Calculated properties

Compound & Symmetry & System & Method & Result & observed \\
\hline
hexagonal ZrNb$_{2}$C & P6$_{3}$/mmc, hexagonal & using the TiNb$_{2}$C cell parameters & PBEsol & electronic DOS in a window of about ±0.2 eV centered on the Fermi energy 0.874 states/eV per atom & - \\
hcp zinc metal & P6$_{3}$/mmc, hexagonal & +4.5% biaxial strain in (11-20), no Poisson relaxation & r2SCAN & electronic DOS in a window of about ±0.2 eV centered on the Fermi energy 0.209 states/eV per atom; mean Fermi velocity ⟨v$_{F}$⟩ 13.89 10⁵ m/s; isotropically averaged Drude plasma energy 8.761 eV; directionally averaged resistivity–mean free path product 10.10 10⁻¹⁶ Ω m²; E$_{strained}$ − E$_{unstrained}$ 33.04 meV/atom; ⟨σ$_{∥}$⟩ (tension positive) 7.032 GPa & unstrained Zn (P63/mmc): plasma energy 10 eV \\
trigonal TiTaCN & P3m1, trigonal & using the ZrTaCN cell parameters & WC & electronic DOS in a window of about ±0.2 eV centered on the Fermi energy 0.303 states/eV per atom; mean Fermi velocity ⟨v$_{F}$⟩ 3.815 10⁵ m/s & - \\
tetragonal TaGa$_{3}$ & I4/mmm, tetragonal & - & PBEsol & electronic DOS in a window of about ±0.2 eV centered on the Fermi energy 0.194 states/eV per atom; mean Fermi velocity ⟨v$_{F}$⟩ 3.755 10⁵ m/s; directionally averaged resistivity–mean free path product 38.21 10⁻¹⁶ Ω m²; in-plane ρλ product 42.70 10⁻¹⁶ Ω m²; ρ$_{0}$ × λ (∥ c) 31.57 10⁻¹⁶ Ω m² & - \\